Calculated properties

According to rVV10, silicon phosphide (SiP) (C2/m, no. 12) (+1.5% uniaxial strain along [010]) has a strain energy of 2.115 meV per atom and a uniaxial stress (tension positive) of 2.079 GPa.